First-principles data

Formula & Symmetry & experimental value & Theory & Result \\
\hline
TiNaKO$_{3}$ & #15 & - & r2SCAN & nearest neighbours (Ti–O) 1.76 Å; nearest neighbours (Na–O) 2.28 Å; nearest neighbours (K–O) 2.78 Å \\
Ba3V2O8 & R-3m & density 5.14 g/cm³ & r2SCAN & density 5.16 g/cm³; energy above competing phases -141 meV/atom; cohesive energy 6.08 eV/atom \\